Calculated properties

hexagonal RbBr5 (P6_3/mmc) by r²SCAN+rVV10 => unit cell volume (Z = 2) 443.0 Å³
orthorhombic LiSbS2 (Pnma) by r²SCAN+D4 => unit cell volume (Z = 4) 351.5 Å³